Computed values

| Compound | Space group | Theory | Result |
|---|---|---|---|
| Ag3Co3Al2 | Pm, no. 6 | PET-OMat-S (machine-learned potential) | conventional cell volume 114.5 Å³; number of formula units Z 1; volume per atom 14.31 Å³ |
| Ag2MoO4 | Fd-3m | HSEsol | cell volume V (56 atoms) 786.8 Å³; volume per atom 14.05 Å³ |
| Ti2InS | R3m, no. 160 | r2SCAN+SOC | volume of the conventional unit cell (hexagonal axes, 12 atoms) 212.1 Å³ |
| Sr4In2Ga | R-3m, no. 166 | DFT-PBEsol | volume of the conventional unit cell (hexagonal axes) 742.5 Å³; number of atoms in the cell 21; volume per atom 35.36 Å³ |